DFT results

With r²SCAN+rVV10, we obtain for Au2KRb in Fm-3m a total magnetic moment per formula unit of 0.00 μB. With WC, we obtain for CoCuNiW in F-43m (remark: doubtful; another spin order may be lower) a magnetic moment of 1.04 μB/formula unit. Calculations on C3Nb3Y in Cm with GGA-PBEsol yield a total magnetic moment of 0.00 μB per formula unit. Calculations on Ag6Mo in Fm-3m with GGA-PBE (remark: another spin order may be lower) yield a magnetic moment of 4.10 μB/formula unit. Calculations on BaO8P2Pu in C2/m with r²SCAN yield a magnetic moment of 4.00 μB per formula unit. With r²SCAN, we obtain for Sc4Ni2PtZn in R-3m a total magnetic moment of 0.00 μB per formula unit. With HSE06+D3, we obtain for AsBaLaO in P2_1/c a net magnetic moment of 0.00 μB/formula unit. Calculations on Co2In5Sc2Zr2 in P2/m with r²SCAN yield a magnetic moment per formula unit of 0.00 μB. Calculations on KPtGa6 in P4/mmm with r²SCAN yield a total spin moment of 0.00 μB/formula unit. With HSE06, we obtain for K3LiTi2O6 in C2/m a total magnetic moment of 0.00 μB per formula unit. With HISS, we obtain for Fe5Zn in Cmmm (remark: doubtful: it relaxed to a cell whose proportions differ from the given one's by over 8%) a net moment of 15.06 μB/formula unit. Calculations on Sr3As2S6 in P21/c with optB86b-vdW yield a net moment per formula unit of 0.00 μB.